| formula | symmetry | theory | result |
|---|---|---|---|
| tetragonal BiTlCo₂O₆ | P4mm | PBE+U | unit cell volume 135.2 Å³; number of formula units Z 1 |
| cubic CsLiSeO₄ | F4̄3m | AM05 | unit-cell volume 555.9 Å³; number of atoms in the cell 28 |
| trigonal Hf₃S₅Te | P31m | PET-OMat-S+D3(BJ) (machine-learned potential) | volume of the conventional unit cell (Z = 1) 209.2 Å³ |
| Ba8Ag2Au3 | Cmmm | r2SCAN meta-GGA | unit-cell volume 1046 Å³; number of formula units Z 2 |
| monoclinic Ba₂Pt₉Si₅Sb | C2 | DFT (PBEsol) | unit-cell volume (Z = 2) 678.3 Å³ |
| 2H-carborundum | P6₃mc | r2SCAN meta-GGA | unit cell volume (4 atoms) 41.31 Å³; volume per atom 10.33 Å³ |
| NaFePd2 | Fm-3m | r2SCAN meta-GGA | unit cell volume 241.8 Å³; number of formula units Z 4 |
| trigonal Se | P3221 | revPBE+D3(BJ) | volume of the conventional unit cell (3 atoms) 69.80 Å³ |